Simulation summary

Task: estimate the r²SCAN+rVV10 result for Ca3Cl12Cs4Pu in Im-3m, #229.
Answer: unit cell volume (40 atoms) 1277 Å³ and volume per atom 31.92 Å³

Q: What does LAK give for Co3Si in Fm-3m, #225?
A: The unit cell volume (Z = 4) is 179.3 Å³.

Task: estimate the r²SCAN result for EuIrSb in Pnma, #62.
Answer: unit cell volume 269.2 Å³, number of formula units Z 4 and volume per atom 22.43 Å³

Task: estimate the r²SCAN result for Au2La4O9 in Pbcn, #60.
Answer: unit cell volume (60 atoms) 931.8 Å³